Q: What does MACE-MPA-0 (machine-learned potential) give for BaMn₂As₂ [I4/mmm, tetragonal] (remark: not the ground state)?
A: The cell volume V (10 atoms) is 204.7 Å³.

Task: estimate the PBEsol result for Ca₄PtAu [P4/mmm, tetragonal].
Answer: cell volume V 171.6 Å³, number of atoms in the cell 6 and volume per atom 28.60 Å³

Task: estimate the r2SCAN result for Hg₄Zn₃Se₂Te₅ [R3m, rhombohedral].
Answer: cell volume V (hexagonal axes) 1293 Å³, number of atoms in the cell 42 and volume per atom 30.78 Å³

Q: What does HSE12s give for Ti₃RhNi₂ [P4/mmm, tetragonal]?
A: The cell volume V (Z = 1) is 82.70 Å³.

Task: estimate the r2SCAN result for ScCrS3 [R-3].
Answer: cell volume V (hexagonal axes) 572.1 Å³ and number of formula units Z 6

Q: What does r2SCAN give for Au₂Zn [Cmcm, orthorhombic]?
A: The cell volume V is 196.0 Å³, the number of atoms in the cell is 12 and the volume per atom is 16.33 Å³.

Task: estimate the r²SCANh result for Ca7MgNb16O32 [Cm].
Answer: cell volume V 1382 Å³, number of atoms in the cell 112 and volume per atom 12.34 Å³

Q: What does MACE-MPA-0 (machine-learned potential) give for InAlO₃ [R3c, rhombohedral]?
A: The cell volume V (hexagonal axes) is 316.6 Å³ and the number of formula units Z is 6.

Task: estimate the vdW-DF3-opt1 result for LaCuPt₂Zn₂ [Cccm, orthorhombic].
Answer: cell volume V 412.0 Å³ and number of formula units Z 4

Q: What does r2SCAN give for Sc₇Pd₃H₈ [P4/mmm, tetragonal]?
A: The cell volume V (18 atoms) is 214.7 Å³.

Q: What does LDA give for YTi₂Al₉ [P3̄m1, trigonal]?
A: The cell volume V (Z = 1) is 191.8 Å³ and the volume per atom is 15.98 Å³.

Q: What does r2SCAN give for VWMo₂ [P4/mmm, tetragonal]?
A: The cell volume V (Z = 1) is 60.40 Å³.

Q: What does PBE give for Ba₂SrZr₃O₉ [P3̄m1, trigonal]?
A: The cell volume V (Z = 1) is 224.8 Å³.

Task: estimate the PET-MAD-S 1.6 (machine-learned potential) result for TaSi₆C₃Ge₄ [R3m, rhombohedral].
Answer: cell volume V (hexagonal axes) 696.4 Å³ and number of atoms in the cell 42

Q: What does vdW-DF3-opt2 give for WTiGe₂ [P6̄m2, hexagonal]?
A: The cell volume V is 63.25 Å³ and the number of formula units Z is 1.

Q: What does PBEsol give for TiCoAg₂ [P4mm, tetragonal]?
A: The cell volume V (4 atoms) is 59.67 Å³.

Task: estimate the r2SCAN result for HfTi₁₂Sn₃ [Pmmm, orthorhombic].
Answer: cell volume V (Z = 1) 293.0 Å³

Task: estimate the HISS result for SrAg₅ [P6/mmm, hexagonal].
Answer: cell volume V (6 atoms) 134.4 Å³

Q: What does r²SCANh give for CsBaYCl6 [P-6]?
A: The cell volume V is 249.2 Å³ and the number of formula units Z is 1.

Task: estimate the PBEsol result for LaBiTi₂O₆ [P4/mmm, tetragonal].
Answer: cell volume V 121.0 Å³ and number of atoms in the cell 10

Task: estimate the rigid-ion Morse (force field) result for BaAl₂ZrO₆ [I4̄2m, tetragonal].
Answer: cell volume V (Z = 2) 216.5 Å³ and volume per atom 10.83 Å³

Q: What does rev-vdW-DF2 give for Ta2GeSeTe [P3m1]?
A: The cell volume V (5 atoms) is 111.6 Å³.

Q: What does r²SCAN+rVV10 give for AlF₃·H₂O [Cm, monoclinic]?
A: The cell volume V (Z = 4) is 273.0 Å³.

Q: What does PBEsol give for ordered In₀.₇₅Al₀.₂₅P [P3m1, trigonal]?
A: The cell volume V (8 atoms) is 192.7 Å³.

Q: What does PBEsol give for RuRhCo₂Al₄ [I4/mmm, tetragonal]?
A: The cell volume V (Z = 2) is 195.8 Å³.

Task: estimate the rev-vdW-DF2 result for SnC₂N₂Te₂ [P1̄, triclinic].
Answer: cell volume V 337.5 Å³, number of atoms in the cell 14 and volume per atom 24.11 Å³

Q: What does PBEsol give for Ag3TeSe4 [Cmmm]?
A: The cell volume V (Z = 2) is 339.8 Å³.

Task: estimate the PET-OMAD-S (machine-learned potential) result for Ti₂Zn₅Ir [I4/mmm, tetragonal].
Answer: cell volume V 226.9 Å³ and number of atoms in the cell 16

Task: estimate the MACE-MPA-0 (machine-learned potential) result for 3R-CaGe₂.
Answer: cell volume V (hexagonal axes, 9 atoms) 216.4 Å³

Task: estimate the r2SCAN result for BiGaHfSnO₈ [Imm2, orthorhombic].
Answer: cell volume V 290.2 Å³ and number of formula units Z 2

Task: estimate the r2SCAN result for Ba2HfWO6 [Fm-3m].
Answer: cell volume V 558.0 Å³ and number of atoms in the cell 40

Q: What does PET-OMat-S (machine-learned potential) give for YGa₃Te₄ [I422, tetragonal]?
A: The cell volume V (Z = 2) is 430.1 Å³.